formula & symmetry & functional & highest polar LO phonon frequency [1/cm] & measured \\
\hline
ZnO & R3m & r²SCAN & 564 & ZnO (wurtzite, P63mc): zone-centre LO phonon 583 cm⁻¹ (E1 (E perpendicular to c)) \\